First-principles data

## TiRhAs (space group F-43m)
HSE06 results
theoretical direct band gap: 2.386 eV

## Sr2FeTiO6 (space group Fm-3m)
r²SCAN+U results
optical dielectric constant (real part, 633 nm): 2.3
ε″(633 nm): 0.99